First-principles data

Within r2SCAN+D3(BJ), hafnium titanium sulfide (HfTiS6) (Pm) is found to have a cell volume of 155.5 Å³ and a number of atoms in the cell of 8.
Within MACE-MPA-0 (machine-learned potential), intermetallic MgScCu (P-62m) is found to have a cell volume of 170.0 Å³ and a number of atoms in the cell of 9.
ruthenium cobalt platinum silicide (RuCoPt2Si8) (P4mm) was studied in MACE-MPA-0 (machine-learned potential), where its cell volume (Z = 1) equals 182.6 Å³.
Within DFT-r2SCAN, Na3MnO4 (Pmn21) is found to have a cell volume of 231.4 Å³ and a number of formula units Z of 2.